First-principles data

According to LMBJ, BeSe₂Zn (Pmc2₁) (remark: doubtful) has an electron effective mass m* of 0.24 m₀.

At the DFT (r2SCAN) level, MnPd₄Pt₂ (P1) shows a largest magnetic moment from the spin density integrated over an atomic sphere of 4.19 μB.

According to DFT (PBEsol), CaSr₃Zn₂(110) (P4mm) (slab thickness = 8.1 Å) has a WF of 2.79 eV.

At the DFT (r2SCAN) level, CaRuGa5 (P4/mmm) shows an avg. Bader vol. (Ca) of 12.5 Å³, an avg. Bader vol. (Ru) of 20.1 Å³ and an avg. Bader vol. (Ga) of 19.0 Å³.

According to r²SCAN+rVV10, a-SiBCaON (23.5 at.% Si, 8.5 at.% B, 8.5 at.% Ca, 42.3 at.% O and 17.3 at.% N) (remark: a learned potential made the glass) has a c_v (harmonic, 100 K) of 0.258 J g⁻¹ K⁻¹, a c_v (harmonic, 150 K) of 0.410 J g⁻¹ K⁻¹, a c_v (harmonic, 200 K) of 0.539 J g⁻¹ K⁻¹, a c_v (harmonic, 250 K) of 0.648 J g⁻¹ K⁻¹, a c_v (harmonic, 300 K) of 0.739 J g⁻¹ K⁻¹ and a c_v (harmonic, 400 K) of 0.878 J g⁻¹ K⁻¹.

According to HSE06, of the electrons alone, at long wavelengths, ScNb3O6 (R32) has a double refraction of 1.157 and an index of refraction of 2.936.

At the DFT (r2SCAN) level, matlockite-type BaClF (P4/nmm) shows a basal-plane hole effective mass of 3.6 m₀ and a m_h* (∥ c) of 2.4 m₀.

According to r²SCAN, against HSE06's band edges, Brᵢ in scheelite-type BaMoO₄ has a defect acceptor level above the valence band edge of 2.37 eV and a depth of the defect's deepest level from the nearer band edge of 2.37 eV.

At the hybrid DFT (HSE06) level, Cs2Pb(NO3)2Cl2 (I41/amd) shows a computed minimum direct band gap of 3.84 eV, a computed electronic band gap E_g with SOC included of 3.00 eV and a computed smallest direct gap including spin–orbit coupling (SOC) of 3.00 eV.

According to r²SCAN with HSE06 band edges, Co on Si's site in Ba5Si2N6 (P212121) (site 4a at 0.19 0.63 0.81) (remark: further charges may be stable) has a zero-phonon line energy E_ZPL for capture of an electron by the defect with charge +1 of 1.25 eV, a relaxation energy E_rel (electron capture, initial charge +1) of 0.46 eV, an average phonon energy for electron capture in charge state +1 of 63 meV, a lower bound on the Huang–Rhys factor S for electron capture in charge state +1 of 7.4, a classical electron capture barrier for charge state +1 of 0.33 eV and an emission peak energy for radiative electron capture in charge state +1 of 0.79 eV.

According to DFT (r2SCAN), AlInZr₆ (Pm3̄) has an imaginary part of the interband dielectric function at 0.5 eV of 118, an imaginary part of the interband dielectric function at 0.75 eV of 66, an imaginary part of the interband dielectric function at 1 eV of 50, an imaginary part of the interband dielectric function at 1.25 eV of 43, an imaginary part of the interband dielectric function at 1.5 eV of 27 and an imaginary part of the interband dielectric function at 2 eV of 23.

At the DFT (r2SCAN) level, La₂Ni₃(010) (Cmce) (outermost layer La, subsurface Ni) shows a WF of 2.58 eV.